First-principles data

According to r²SCAN, Cs5Se2I in I4/mcm, no. 140 has a bulk modulus of 8 GPa.